PET-MAD-S 1.6+D3(BJ) (machine-learned potential) run on strontiofluorite (SrF2) finished: unit cell volume (12 atoms) = 192.8 Å³